DFT results

Zn4ScLa3 in P4/mmm, No. 123, (110) surface plane, 7.4 Å thick layer | r2SCAN meta-GGA | average nearest-neighbor distance: 3.030 Å | slab thickness d between the centres of the outermost atoms: 5.202 Å | minimum nearest-neighbour distance: 2.781 Å
gallium(III) antimonide, (001) biaxial strain, ε∥ = +2%, ε⊥ = 0 | r2SCAN meta-GGA | average nearest-neighbor distance: 2.691 Å | shortest Ga–neighbor distance in the first coordination shell: 2.691 Å | distance from gallium to the furthest atom in its first coordination sphere: 2.691 Å
YBa2SrTe4 in P2/m, No. 10, in the unit cell of SrCa2YTe4 | r2SCAN meta-GGA | average nearest-neighbor distance: 3.119 Å | avg. NN distance at the Ba site (6 neighbors): 3.300 Å
BiVO5 in C2/c, No. 15, in the unit cell of VSbO5 | HSE06 hybrid DFT | average nearest-neighbor distance: 1.776 Å | avg. NN distance at the Bi site (6 neighbors): 2.059 Å
Al5As2Sb3 in I-4m2, No. 119, (001) biaxial strain, ε∥ = +2%, ε⊥ = 0 | r2SCAN meta-GGA | average nearest-neighbor distance: 2.601 Å | shortest As–neighbor distance in the first coordination shell: 2.550 Å | distance from arsenic to the furthest atom in its first coordination sphere: 2.550 Å
Li2Ga2Se3Te in C2, on the lattice of Li2Ga2S3Te | DFT (PBEsol) | average nearest-neighbor distance: 2.396 Å | avg. NN distance at the Se site (4 neighbors): 2.384 Å
SnZnCs2Te4 in I-42m, No. 121, (100) surface plane, 9.0 Å thick layer | HSE06 hybrid DFT | average nearest-neighbor distance: 2.975 Å | slab thickness d between the centres of the outermost atoms: 7.569 Å | minimum nearest-neighbour distance: 2.709 Å
paramontroseite vanadium(IV) oxide, (010) biaxial strain, ε∥ = -2.4%, ε⊥ = 0 | r2SCAN meta-GGA | average nearest-neighbor distance: 1.829 Å | shortest O–neighbor distance in the first coordination shell: 1.811 Å | distance from oxygen to the furthest atom in its first coordination sphere: 2.071 Å
La3Ag3Si2Ge in P-62m, on the lattice of Gd3Ag3Si2Ge | DFT (PBEsol) | average nearest-neighbor distance: 2.771 Å | avg. NN distance at the La site (15 neighbors): 3.263 Å